Computed values

Ba<sub>3</sub>Mn<sub>4</sub>Zn<sub>4</sub>As<sub>4</sub>Te<sub>5</sub> in P4<sub>2</sub>/mmc
functional: r²SCAN+rVV10
max. atomic moment: 3.95 μ_B
μ_0M_s: 0.00 T
E(lowest non-FM order) − E(FM): -434 meV per magnetic atom